DFT results

Cd3Te2Se (space group Cc, no. 9), temperature: 600, bands: hse06, carriers: holes, doping: 19 by phonons at Γ and the response to a field (r²SCAN+rVV10) → static permittivity entered in the AMSET transport calculation 10.4, effective polar phonon energy 22 meV
chalcopyrite AlCuSe2, temperature: 600, bands: hse06, carriers: holes, doping: 19 by phonons at Γ and the response to a field (r²SCAN) → static permittivity entered in the AMSET transport calculation 8.9, effective polar phonon energy 40 meV
SnCuY3Se7 (space group P63, no. 173) by phonons at Γ and the response to a field (r²SCAN+rVV10) → static permittivity entered in the AMSET transport calculation 16.5, effective polar phonon energy 25 meV
4H-ZnS by phonons at Γ and the response to a field (r²SCAN) → static permittivity entered in the AMSET transport calculation 8.5, effective polar phonon energy 42 meV
Ga2SiTe (space group I-42d, no. 122), temperature: 600, bands: hse06, carriers: holes, doping: 19 by phonons at Γ and the response to a field (r²SCAN+rVV10) → static permittivity entered in the AMSET transport calculation 14.5, effective polar phonon energy 24 meV
orthorhombic GaLiSe2 by phonons at Γ and the response to a field (r²SCAN+rVV10) → static permittivity entered in the AMSET transport calculation 7.9, effective polar phonon energy 35 meV
SnCd2GeP4 (space group I-4, no. 82) by phonons at Γ and the response to a field (r²SCAN+rVV10) → static permittivity entered in the AMSET transport calculation 13.2, effective polar phonon energy 38 meV
In5CuTe8 (space group P-42m, no. 111) by phonons at Γ and the response to a field (r²SCAN+rVV10) → static permittivity entered in the AMSET transport calculation 13.0, effective polar phonon energy 17 meV
MgSb2 (space group I4122), temperature: 900, bands: hse06, carriers: electrons, doping: 19 by phonons at Γ and the response to a field (r²SCAN+rVV10) → static permittivity entered in the AMSET transport calculation 17.7, effective polar phonon energy 18 meV
GeSiTe3 (space group P-3), temperature: 600, bands: hse06, carriers: electrons, doping: 19 by phonons at Γ and the response to a field (r²SCAN+rVV10) → static permittivity entered in the AMSET transport calculation 10.3, effective polar phonon energy 30 meV
SnGeTe2 (space group Cm, no. 8), temperature: 900, bands: hse06, carriers: holes, doping: 19 by phonons at Γ and the response to a field (r²SCAN) → static permittivity entered in the AMSET transport calculation 79.6, effective polar phonon energy 17 meV
AlZn2AgTe4 (space group I-42m, no. 121), temperature: 900, bands: hse06, carriers: electrons, doping: 19 by phonons at Γ and the response to a field (r²SCAN) → static permittivity entered in the AMSET transport calculation 10.2, effective polar phonon energy 25 meV
ullmannite-type IrBiTe, temperature: 600, bands: hse06, carriers: holes, doping: 19 by phonons at Γ and the response to a field (r²SCAN+rVV10) → static permittivity entered in the AMSET transport calculation 30.4, effective polar phonon energy 19 meV
Ga2Cu2Te3S (space group C2, no. 5) by phonons at Γ and the response to a field (r²SCAN+rVV10) → static permittivity entered in the AMSET transport calculation 12.9, effective polar phonon energy 28 meV